Rh2AuAl3 (P4/mmm); DFT-r2SCAN; reflection dip wavelength λ_dip 550 nm; R at the reflectance dip 44 %
Ba₂NdSbO₆ (R3̄), Sb on the Nd site; DFT-HSE06 (remark: 4f levels left out); trap level E_t − E_v (2+/0) 2.87 eV; trap depth E_c − E_t (2+/0) 2.86 eV; trap level E_t − E_v (0/2−) 4.36 eV; trap depth E_c − E_t (0/2−) 1.36 eV; trap level E_t − E_v (2−/4−) 4.43 eV; trap depth E_c − E_t (2−/4−) 1.30 eV
SrMnGe (P4/nmm), +2% uniaxial strain along [001]; AM05; theoretical E_g 0.00 eV
NZP-type RbHf₂(PO₄)₃; DFT-HSE06; high-frequency relative permittivity 2.70; RI 1.64; birefringence 0.028; below-gap reflectance 0.059; electronic polarizability volume 22.8 Å³ per formula unit
HfCoZn (Cmcm); DFT-r2SCAN; n(Hf 5d) per atom summed over filled states 3.3; band center ε_5d − E_F of occupied Hf states -2.27 eV; n(Co 3d) per atom summed over filled states 8.0; band center ε_3d − E_F of occupied Co states -1.65 eV; n(Zn 3d) per atom summed over filled states 9.9; band center ε_3d − E_F of occupied Zn states -7.50 eV
CdPdF6 (R-3), Cd on Pd's site, in the growth that favours it most; r²SCAN with HSE06 band edges; formation energy in the -2 charge state with the Fermi level at the valence band maximum 8.49 eV
Mg₄PdIn₃ (P4/mmm); DFT-r2SCAN; spectral width of the hyperbolic regime 0.00 eV; avg. Im ε_inter for λ from 800 to 2500 nm 50
SrAmVO₄ (I4mm); r²SCAN+U; density of states at the Fermi level 0.59 per eV per atom
InGaSTe (Pm), -1% biaxial strain in the (001) plane; DFT (LDA); theoretical min. direct gap 1.079 eV
As₂Se₂S (C2/m), missing S atom; DFT-HSE06 (remark: further charges may be stable; From another starting structure this defect rearranged the whole cell, so a lower form exists, its energies are upper limits, and its levels may be wrong); trap level E_t − E_v (2+/0) 0.54 eV; trap depth E_c − E_t (2+/0) 0.57 eV
RbSrSbCl₆ (P312); r²SCAN+rVV10; electric field gradient V_zz at Rb 0.37 ×10²¹ V/m²; η_Q(Rb) 0.00; abs(C_Q) for Rb 1.19 MHz; highest Rb NQR frequency 0.597 MHz; electric field gradient V_zz at Sr 2.44 ×10²¹ V/m²; η_Q(Sr) 0.00
Li₂Ni₂PtO₆ (C2/m); r²SCAN+U; ΔE_hull 47 meV atom⁻¹; density 6.47 g cm⁻³; ΔE_f with SOC -1.296 eV per atom
monoclinic BaBiO₃ (C2/m), -3% uniaxial strain along [001]; PET-OMat-S (machine-learned potential); total energy per atom referenced to zero strain 7.101 meV atom⁻¹; uniaxial stress (tension positive) -4.308 GPa
LiCa₂LaSe₄ (P2/m); DFT-HSE06; theoretical E_g 2.11 eV
TiVO4 (I41md); DFT-HSE06; theoretical direct band gap 2.23 eV
Rb2Li2PaS4 (C2/m); r²SCAN+rVV10; electron density-of-states effective mass 10 m_e; N_C (300 K) 8.3e+20 per cm³; energy separation to the next conduction band of the same spin 0.10 eV; density of states effective mass of holes 26 m_e; valence-band effective DOS at room temperature 3.4e+21 per cm³; splitting between the top valence band and the next same-spin band 2.13 eV